Calculated properties

| Compound | Symmetry | Case | Theory | r2SCAN molecular adsorption energy of CH4 [eV] |
|---|---|---|---|---|
| Al1 Au2 Sc1 | Fm-3m, no. 225 | (211) facet | r2SCAN meta-GGA | -0.35 |
| Sc4Ru3Ga | Im-3m | (110) surface | r2SCAN meta-GGA | -0.11 |